Simulation summary

When the complex formed by a Si-on-Ge substitution and H in an interstitial position in α-quartz GeO₂ is calculated with HSE (remark: the host may rearrange around Si_Ge–H_i(-1)), the net spin moment (charge -1) is 0 μB.
When the complex formed by a C-on-O substitution and Li in an interstitial position in monoclinic HfO₂ is calculated with HSE, the net spin moment (charge +1) is 0 μB, the net spin moment (charge 0) is 1 μB and the net spin moment (charge -1) is 0 μB.
When Sn on Ga's site next to W on In's site in InGaZnO4 (P2/m) (an ordered alloy) is calculated with HSE (remark: Sn_Ga–W_In(+2) can rearrange into a lower defect), the net spin moment (charge +2) is 2 μB.
We ran HSE on the complex formed by a Ti-on-Hf substitution and a Hf vacancy in hafnon (HfSiO₄) (remark: Ti_Hf–v_Hf(-4) may not be converged) and found that its net spin moment (charge -4) is 0 μB.
When the complex formed by a Fe-on-Ga substitution and Li in an interstitial position in beta-Ga₂O₃ is calculated with HSE, the net spin moment (charge +2) is 4 μB, the net spin moment (charge +1) is 5 μB and the net spin moment (charge 0) is 4 μB.
We ran HSE on the complex formed by a Ga-on-Si substitution and a Si vacancy in 4H-SiC (remark: Ga_Si–v_Si(-1) can rearrange into a lower defect; Ga_Si–v_Si can rearrange into a lower defect; another spin is within 0.1 eV) and found that its net spin moment (charge -1) is 2 μB.
When the complex formed by a Zn-on-Cu substitution and a Zn-on-Cu substitution in Cu₂O (No. 224) is calculated with HSE (remark: the host may rearrange around Zn_Cu–Zn_Cu(-1)), the net spin moment (charge -1) is 1 μB.
We ran HSE on the complex formed by a C-on-O substitution and a Ta-on-Zr substitution in monoclinic ZrO₂ and found that its net spin moment (charge +5) is 0 μB and its net spin moment (charge -1) is 0 μB.
When the complex formed by a Si-on-As substitution and a Te-on-As substitution in zinc-blende GaAs is calculated with HSE, the net spin moment (charge 0) is 0 μB.
We ran HSE on In on Sn's site in rutile SnO2 (P42/mnm) and found that its net spin moment (charge +1) is 2 μB, its net spin moment (charge 0) is 1 μB and its net spin moment (charge -1) is 0 μB.
We ran HSE on the complex formed by a Cd-on-Ga substitution and H in an interstitial position in wurtzite GaN (No. 186) and found that its net spin moment (charge 0) is 0 μB.
We ran HSE on the complex formed by an Y-on-Ca substitution and an Y-on-Ca substitution in alpha-CaF₂ (remark: the host may rearrange around Y_Ca–Y_Ca(-2)) and found that its net spin moment (charge -2) is 2 μB.
When a B antisite on the N site in h-BN is calculated with HSE (remark: B_N(+1) may not be converged), the net spin moment (charge +1) is 1 μB.
We ran HSE on the complex formed by an As-on-Si substitution and a Sn-on-Ge substitution in zinc-blende SiGe (No. 216) (an ordered alloy) (remark: As_Si–Sn_Ge(+1) can rearrange into a lower defect) and found that its net spin moment (charge +1) is 0 μB.
We ran HSE on the complex formed by a substitutional N impurity and a substitutional S impurity in c-Si and found that its net spin moment (charge +1) is 0 μB and its net spin moment (charge 0) is 1 μB.